{"compound": "Mn2RaO4", "space_group": "P2_1/m", "method": "r2SCAN+U shifted to the HSE06 gap", "direct optical absorption onset E_onset at 1 μm⁻¹ [eV]": 3.92, "computed absorption threshold measured from the band-gap energy [eV]": 0.76, "direct optical absorption onset E_onset at 10 μm⁻¹ [eV]": 4.85, "direct absorption coefficient at 589 nm [per μm]": 0.00, "maximum theoretical PV efficiency for a 0.5-micrometer-thick absorber (direct absorption only) [%]": 0.8}
{"compound": "NiY6S5", "space_group": "C2/m", "method": "HSE", "computed band gap [eV]": 0.00}
{"compound": "VWZn", "space_group": "P3m1", "system": "+2% biaxial strain in the (11-20) plane", "method": "GGA-PBEsol", "DOS within ~0.2 eV of EF [states/eV per atom]": 0.825, "average vF [10⁵ m/s]": 2.914, "elastic strain energy [meV/atom]": 12.75, "mean in-plane stress (negative in compression) [GPa]": 6.757}
{"compound": "Cd4Zn2Se2TeS3", "space_group": "P1", "method": "Stillinger-Weber (force field)", "shear modulus (VRH average) [GPa]": 33.84, "isotropic Young's modulus in the Voigt–Reuss–Hill (VRH) scheme [GPa]": 85.93, "frequency of the highest optical mode at Γ in the computed cell [1/cm]": 417.4, "energy of mixing ΔE_mix (reference states: Cd2ZnSeTe2 and Cd2ZnSeS2, both in space group Cmc21) [meV/atom]": 12.80, "νH": 0.270, "vL (polycrystal) [km s⁻¹]": 4.529}
{"compound": "Zr2Sb", "space_group": "I4/mmm", "method": "r²SCAN", "E_f [eV atom⁻¹]": -0.74}
{"compound": "AlPd2Ce", "space_group": "Pnma", "method": "r²SCAN", "E_f [eV atom⁻¹]": -0.87}
{"compound": "AgSc2Si2", "space_group": "P4/mbm", "method": "r²SCAN", "ε′(633 nm)": 4.0, "Im(ε) at 633 nm": 17}
{"compound": "RuOBrCl", "space_group": "Imm2", "method": "r2SCAN+rVV10", "EFG Vzz (Cl) [×10²¹ V/m²]": -19.1, "electric field gradient asymmetry η at the chlorine nucleus": 0.39, "Cl quadrupolar coupling magnitude [MHz]": 37.7, "highest nuclear quadrupole resonance frequency of chlorine [MHz]": 19.3}
{"compound": "NiRaCl6", "space_group": "R-3m", "method": "PET-MAD-S 1.6 (machine-learned potential)", "elastic stiffness coefficient c44 [GPa]": 13.82, "νH": 0.287, "vL (polycrystal) [km s⁻¹]": 3.245, "polycrystalline transverse sound velocity [km s⁻¹]": 1.775, "Debye temperature from elastic wave velocities [K]": 199.7}
{"compound": "G-phase Ni16Mn6Si7", "system": "(110) surface plane", "method": "r²SCAN", "energy of hydrogen adsorption with the regularized-restored SCAN (r²SCAN) functional [eV]": -0.94, "energy of oxygen adsorption with the regularized-restored SCAN (r²SCAN) functional [eV]": -0.65, "E_ads(H) − E_ads(O) (r2SCAN) [eV]": -0.28}
{"compound": "Ba2GeSe4", "space_group": "Ama2", "method": "HSE", "computed band gap [eV]": 2.74}
{"compound": "AgLi3H4", "space_group": "Pmn2_1", "method": "r²SCAN", "electron band mass [m0]": 0.46}
{"compound": "C15H12F2N4O", "space_group": "P-1", "method": "r2SCAN+rVV10", "EFG Vzz (O) [×10²¹ V/m²]": -12.6, "electric field gradient asymmetry η at the oxygen nucleus": 0.78, "O quadrupolar coupling magnitude [MHz]": 7.80, "highest nuclear quadrupole resonance frequency of oxygen [MHz]": 2.14}
{"compound": "Al7Cu2Mg3", "space_group": "R-3m", "method": "r²SCAN", "remark": "metallic, and in good metals electrons carry most of the heat", "bulk modulus divided by modulus of rigidity": 2.30, "compressional wave velocity [km s⁻¹]": 6.30, "shear-wave speed cs [km s⁻¹]": 3.31, "average elastic wave velocity vm [km s⁻¹]": 3.70, "Debye temperature [K]": 427, "minimum lattice thermal conductivity [W/(m·K)]": 1.1}
{"compound": "ZnPtMgSc", "space_group": "F-43m", "method": "r²SCAN", "wavelength at the reflectance minimum [nm]": 420, "R at the reflectance dip [%]": 34}
{"compound": "RhLiNa2Cl6", "space_group": "R3", "method": "r²SCAN", "electron band mass [m0]": 12.00}